Calculated properties

## LaScC [Pmmn, #59]
r2SCAN+rVV10 results
dNN(Sc–C): 2.32 Å
dNN(La–C): 2.54 Å

## SrAcAl₃O₇ [Cmm2, #35], temperature: 300 K
r²SCAN results
heat-carrier mean free path (median): 53 nm
κ-weighted median phonon speed: 2.9 km/s
median relaxation time τ of the heat carriers: 19 ps

## MgHf₃N₄ [Pm3̄m, #221], (100)-oriented surface
r²SCAN results
remark: on the MgHfN2 side of (100), with the saddle 0.75 eV below the gas
kinetic barrier to dissociative adsorption of H₂O gas with the r2SCAN meta-GGA: 0.00 eV

## zirconium trialuminide (001) [I4/mmm]/strontium titanate (100) [Pm3̄m] Schottky contact
r2SCAN+rVV10 with HSE06 band edges results
remark: this method failed a lab check: a barrier's change between two metals on one substrate
electron Schottky barrier: 0.207 eV
hole Schottky barrier: 3.13 eV

## SrB2S4 [P21/c], S on B's site, site 4e at 0.27 0.73 0.82
DD-RSH-CAM results
remark: further charges may be stable
(+2/+3) CTL above the VBM: 0.72 eV
(+2/+3) CTL below the CBM: 3.76 eV
(+1/+2) CTL above the VBM: 1.15 eV
(+1/+2) CTL below the CBM: 3.34 eV
(0/+1) CTL above the VBM: 1.19 eV
(0/+1) CTL below the CBM: 3.30 eV

## CaYPt₂Ga₂ [P3̄m1, #164]
r²SCAN results
Ga 4p PDOS per atom integrated over occupied states: 2.4
EF-referenced center of mass of the occupied Ga 4p partial DOS: -2.70 eV

## In₃SbTe₂ [Immm, #71], at 0.5 GPa
BLYP results
mean density of states in a window of roughly ±0.2 eV centred on EF: 0.358 states/eV per atom

## BaAu2SnSeS3 [P1]
r2SCAN and r2SCAN+rVV10 results
maximum Pockels coefficient r_max: 4.65 pm/V
largest product of the cubed refractive index and the Pockels coefficient: 73.3 pm/V
maximum electro-optic figure of merit n³r/ε (ε along the field): 5.76 pm/V

## Rb2Ga2O(BO3)2 [P21/c]
HSE06 results
calculated band gap: 5.62 eV

## Sc₂ZnGa₃ [P3m1, #156]
r²SCAN results
color coordinate L*: 78
CIELAB red-green coordinate a*: 2
CIE 1976 b* coordinate: 3
C* value in CIELAB color space: 4

## SrLaHfIrO₆ [Pc, #7]
r²SCAN results
volumetric mass density: 8.81 g/cm³
energy relative to the most stable decomposition products: 56 meV atom⁻¹
cohesive energy: 6.55 eV/atom

## Ca₂MnAs₂ [Cmc2₁, #36]
HSE06 results
calculated minimum vertical gap between the valence and conduction bands: 2.04 eV

## LiCd₂InSe₄ [I4̄2m, #121]
PBEsol results
remark: doubtful
average electronic part of the relative permittivity: 6.785
directionally averaged long-wavelength refractive index: 2.605

## La₂Ru₂Ga₂B [C2/m, #12]
r²SCAN results
C_abs/V of a small sphere in water (400–700 nm): 14 μm²/μm³
C_abs/V of a small sphere in water (700–1350 nm): 6.3 μm²/μm³

## Ca2Pt3O8 [R-3m], at 600 K
r²SCAN results
heat-carrier mean free path (median): 47 nm
κ-weighted median phonon speed: 2.8 km/s
median relaxation time τ of the heat carriers: 15 ps

## Rh3CoNi12 [P4/mmm], Pt substituting for Ni (site 2 of 5), 8.33% Pt
r²SCAN results
cell length a: 3.646 Å
lattice parameter c: 14.04 Å
mean distance between the dopant and its 12 nearest neighbours: 2.598 Å
change in average atomic volume: 3.077 %